DFT results

According to PBEsol, cubic PtSn (space group P2₁3) has a conventional cell volume (8 atoms) of 156.0 Å³.
At the r²SCAN+rVV10 level, Rb2ReBr6 (space group Fm-3m) shows a conventional cell volume (36 atoms) of 1126 Å³.
According to MACE-MPA-0 (machine-learned potential), hexagonal GeSiO₄ (space group P-6m2) has a conventional cell volume of 230.7 Å³ and a number of formula units Z of 2.
According to r2SCAN, Fe6GaGe (space group P4/mmm) has a conventional cell volume of 97.19 Å³ and a number of formula units Z of 1.